Calculated properties

r2SCAN meta-GGA gives Hf₃O₈Si [P4̄3m, no. 215] (T/K = 600) a median free path (heat carriers) of 7.1 nm, a median speed (heat carriers) of 2.9 km/s and a median lifetime (heat carriers) of 2.5 ps.